Computed values

Calculations on CaO6SrTi2 (Amm2) with revPBE yield a cell volume (20 atoms) of 245.8 Å³.
With PBE0, we obtain for AsGaIn3PSb2 (Amm2) a conventional cell volume (16 atoms) of 468.0 Å³.
Calculations on Y5Zr3N8 (R-3m) with GGA-PBEsol yield a unit cell volume (hexagonal axes, 48 atoms) of 632.0 Å³.
Calculations on As2K3PZn3 (Cmcm) with r²SCAN yield a cell volume V of 917.6 Å³ and a number of atoms in the cell of 36.
Calculations on Mo2As3 (C2/m) with SevenNet-l3i5 (machine-learned potential) yield a unit cell volume of 353.8 Å³ and a number of formula units Z of 4.
With r²SCAN, we obtain for Cu2Se4Si (I-42m) a cell volume of 308.8 Å³ and a number of atoms in the cell of 14.
With PBE+D3(BJ), we obtain for SbScSe2Te (R3m) a unit cell volume (hexagonal axes, 15 atoms) of 391.9 Å³.
With r²SCAN, we obtain for TiW5AlCu (Pmm2) a unit-cell volume (8 atoms) of 121.1 Å³.
Calculations on H2LiRb (P4/nmm) with GGA-PBE yield a cell volume V of 133.9 Å³, a number of atoms in the cell of 8 and a volume per atom of 16.74 Å³.
With r²SCAN, we obtain for Au2Be (I4/mmm) a conventional cell volume of 86.04 Å³ and a number of formula units Z of 2.
With r²SCAN, we obtain for Ru2TaZr (P4/mmm) a unit cell volume of 66.12 Å³ and a number of formula units Z of 1.
Calculations on In5Ga3P4As4 (Cm) with MACE-MPA-0+D3(BJ) (machine-learned potential) yield a cell volume V of 801.5 Å³, a number of formula units Z of 2 and a volume per atom of 25.05 Å³.
With GGA-PBEsol, we obtain for Sc4FeRu3 (Im-3m) a unit cell volume of 251.8 Å³, a number of atoms in the cell of 16 and a volume per atom of 15.74 Å³.
Calculations on CsGaTe2 (C2/c) with vdW-DF3-opt2 yield a volume of the unit cell of 627.9 Å³, a number of atoms in the cell of 16 and a volume per atom of 39.25 Å³.
With GGA-PBEsol, we obtain for Co2Nb (C2/m) a unit cell volume (Z = 4) of 148.1 Å³.
Calculations on BaRa3Te4 (Pm-3m) with PET-MAD-S 1.6 (machine-learned potential) yield a unit cell volume of 376.3 Å³ and a number of atoms in the cell of 8.
Calculations on BrH4INa6 (C2/m) with optB88-vdW yield a cell volume of 481.5 Å³ and a number of formula units Z of 2.
Calculations on Ba2La3As3S2 (I4/mmm) with r2SCAN+rVV10 yield a unit cell volume (Z = 2) of 612.2 Å³ and a volume per atom of 30.61 Å³.
With r2SCAN+rVV10, we obtain for HgPo2Ra (I4/mcm) a unit cell volume of 591.8 Å³, a number of formula units Z of 4 and a volume per atom of 36.99 Å³.
With r2SCAN+rVV10, we obtain for Hg4Li3 (I-43d) a unit-cell volume of 546.6 Å³ and a number of atoms in the cell of 28.
Calculations on NbPd2Pt (P4/mmm) with HSE yield a volume of the conventional unit cell (Z = 1) of 61.27 Å³.
With MACE-MPA-0 (machine-learned potential), we obtain for CaO4Sc2 (P2_1/m) a cell volume (14 atoms) of 187.6 Å³.
Calculations on FeN2Ti (R-3m) with r²SCAN yield a unit cell volume (hexagonal axes) of 114.0 Å³ and a number of formula units Z of 3.
Calculations on MoSe4W (Cm) with r2SCAN+rVV10 yield a cell volume (12 atoms) of 248.3 Å³.
With PET-OMAD-S (machine-learned potential), we obtain for Bi4Cd3Cu4Pb (P-43m) a cell volume V of 273.4 Å³, a number of formula units Z of 1 and a volume per atom of 22.79 Å³.
Calculations on Sb4SeTe2 (R-3m) with r2SCAN+rVV10 yield a conventional cell volume (hexagonal axes) of 1304 Å³ and a number of formula units Z of 6.
With r²SCAN, we obtain for Ca4Si2Sr (P4/nmm) a volume of the unit cell (14 atoms) of 457.8 Å³.
With r2SCAN+rVV10, we obtain for GaPSi4 (P3m1) a unit cell volume (Z = 1) of 120.5 Å³ and a volume per atom of 20.09 Å³.
Calculations on Pd2Pt6Zr (Imm2) with HSE yield a cell volume of 278.5 Å³ and a number of atoms in the cell of 18.
With MS2, we obtain for Au2Ti (I4/mmm) a cell volume V (6 atoms) of 99.00 Å³ and a volume per atom of 16.50 Å³.
Calculations on Cl8HgReTl2 (P-1) with r2SCAN+rVV10 yield a unit cell volume (Z = 1) of 340.7 Å³.
With PET-OMat-S+D3(BJ) (machine-learned potential), we obtain for C2H4O2SSe (Pc) a cell volume V of 230.6 Å³, a number of atoms in the cell of 20 and a volume per atom of 11.53 Å³.